Computed values

| Crystal | Method | Electron-phonon coupling λ with 0.05 holes per atom in r2SCAN | Logarithmic mean energy of the phonons that couple with 0.05 holes per atom in r2SCAN [meV] | Superconducting temperature by anisotropic theory with 0.05 holes per atom in r2SCAN [K] | Superconducting temperature with 0.05 holes per atom in r2SCAN [K] |
|---|---|---|---|---|---|
| stannite-type CdCu<sub>2</sub>SiTe<sub>4</sub> | DFT-r2SCAN | 0.14 | 9.9 | 0.0 | 0.0 |